Simulation summary

Calculations on NaLiCl2 (P4/mmm) with rSCAN (remark: doubtful: it includes the strain energy of another functional's geometry) yield an energy of mixing from NaCl and LiCl in the Fm-3m structure of 35.75 meV/atom.